DFT results

[DFT (PBEsol)] rock-salt ZrC (Fm-3m), +3% uniaxial strain along [110], other dimensions held: electron-phonon coupling constant λ = 0.187, electrons' mean free path at 300 K = 19.14 nm